Simulation summary

At the r2SCAN meta-GGA level, RuV4S8 (space group P63/mmc) shows a net magnetic moment μ of 0.00 μB per atom.

According to DFT-LDA, Ir5MnV4 (space group P4/mmm, #123) has a net magnetic moment μ of 0.08 μB per atom.

At the r2SCAN meta-GGA level, Y2Ni4Ga3Ge (space group P-4m2) shows a net magnetic moment μ of 0.07 μB per atom.

At the DFT (PBEsol) level, NiF3 (space group R-3, #148) shows a net magnetic moment μ of 0.25 μB per atom.

At the r2SCAN meta-GGA level, CaNi6In6 (space group Immm) shows a net magnetic moment μ of 0.05 μB per atom.

According to r2SCAN meta-GGA, Li7NpO6 (space group R3) has a net magnetic moment μ of 0.14 μB per atom.

According to r2SCAN meta-GGA, MgCuCaF6 (space group P-31c, #163) has a net magnetic moment μ of 0.11 μB per atom.

According to r2SCAN+rVV10, CrMn2Te6 (space group P-31m, #162) has a net magnetic moment μ of 0.00 μB per atom.

At the r2SCAN meta-GGA level, Pa2H2SeS (space group P-3m1, #164) shows a net magnetic moment μ of 0.00 μB per atom.

According to r2SCAN+rVV10, U3PbTl3Se8 (space group R-3m, #166) has a net magnetic moment μ of 0.47 μB per atom.

According to DFT-LDA, Pt3Co4Nb2 (space group P-3m1, #164) has a net magnetic moment μ of 0.22 μB per atom.

At the r2SCAN+rVV10 level, Cu2AgAsO4 (space group P1, #1) shows a net magnetic moment μ of 0.01 μB per atom.

At the r2SCAN+U level, MnAg2F6 (space group P-3, #147) shows a net magnetic moment μ of 0.33 μB per atom.

At the r2SCAN+U level, FeBi2YO6 (space group R3, #146) shows a net magnetic moment μ of 0.00 μB per atom.

According to r2SCAN+rVV10, C6H3FeN2O5 (space group C2/c) has a net magnetic moment μ of 0.00 μB per atom.

At the r2SCAN meta-GGA level, LaNiRhAs2 (space group P4/nmm) shows a net magnetic moment μ of 0.00 μB per atom.